DFT results

Meep, on r²SCAN predicts that PrTl2 (Cmmm) has a WGP extinction ratio at λ = 365 nm of 24.7 dB and an optical transmittance of the wire grid at a wavelength of 365 nm of 67 %.
Meep, on r²SCAN+U with the gap of HSE06 predicts that Zr2TiO3 (P-62m) has a WGP extinction ratio at λ = 365 nm of 25.1 dB and an optical transmittance of the wire grid at a wavelength of 365 nm of 65 %.